Pd₃KP₄ (space group P6/mmm, #191) (temperature: 300) was studied in PET-OMAD, anharmonic (SCPH) (on a structure that the potential relaxed and DFT didn't), where its lowest static frequency in the superlattice at 300 K by SCPH in a learned potential equals 22 cm⁻¹, its static frequency of the softest mode that doubles the cell at 300 K by SCPH in a learned potential equals 22 cm⁻¹, its anharmonicity σ at 300 K by SCPH in a learned potential equals 0.35, its vibrational free energy at 300 K by SCPH in a learned potential equals -20.6 meV per atom and its temperature from which it is stable by SCPH in a learned potential equals 0.0 K. Within GGA-PBE, LiBa2IrGe2 (space group P21) is found to have a formation energy of -0.50 eV/atom. A two-dimensional structure of NbSe₂ (space group P6₃/mmc, #194) (2 layers) was studied in LDA (VWN), where its density of states within about 0.2 eV of the Fermi level equals 0.864 states/eV per atom. rock-salt SrTe (space group Fm3̄m, #225) (-1.2% biaxial strain in the (110) plane) was studied in SevenNet-0 (machine-learned potential), where its energy relative to the unstrained cell equals 1.738 meV/atom and its mean in-plane stress, positive in tension equals -0.620 GPa.